When YScIn2N4 [C2/m, No. 12] ((001) in-plane biaxial strain of -2.4%) is calculated with GGA-PBEsol, the lowest optical phonon at the zone centre (negative if imaginary) is 115.4 cm⁻¹, the mean electronic relative permittivity is 8.896 and the long-wavelength refractive index (mean over directions) is 2.983.
We ran rVV10 on As4S3O [P1, No. 1] ((001) in-plane biaxial strain of -3%) and found that its lowest optical phonon at the zone centre (negative if imaginary) is 42.58 cm⁻¹.